Simulation summary

[r2SCAN+rVV10] CrB(111) deposited on AlN(10-10) (remark: this method failed a lab check: work of separation): work of separation = 2.15 J/m²
[r2SCAN+rVV10] cubic ZrO2(111) deposited on SnSb2Te4(0001): work of separation = 0.40 J/m², shortest distance across = 2.90 Å, interface dipole = 0.26 eV
[r2SCAN+rVV10] MgSiN2(010) deposited on BaWO4(101): work of separation = 0.90 J/m², shortest distance across = 1.74 Å, interface dipole = 2.24 eV
[r2SCAN+rVV10] NbP(101) deposited on NbSe2(0001): work of separation = 1.24 J/m², shortest distance across = 2.33 Å, contact potential = -1.29 eV
[r2SCAN+rVV10] Pb(001) on Mg2SiO4(100) (olivine structure) (remark: this method failed a lab check: a work of adhesion's change between two substrates): work of separation = 0.50 J/m², work of adhesion (at most twice the metal's surface energy) = 0.50 J/m², contact angle = 86 degrees
[r2SCAN+rVV10] P-62m CaP(10-10) on P-43m Cu3VSe4(110): work of separation = 1.52 J/m², shortest distance across = 2.19 Å, interface dipole = -1.84 eV
[r2SCAN+rVV10] Rh(111) deposited on CaZn2P2(0001) (remark: this method failed a lab check: work of separation): work of separation = 2.39 J/m²
[r2SCAN+rVV10] NiSi(111) deposited on Ti5Si3(10-10): work of separation = 4.50 J/m², shortest distance across = 2.20 Å, contact potential = 0.822 eV